{"compound": "MnFeCo2Ni6", "space_group": "Pm", "method": "r2SCAN+rVV10", "volume of the conventional unit cell [Å³]": 108.7, "number of atoms in the cell": 10, "volume per atom [Å³]": 10.87}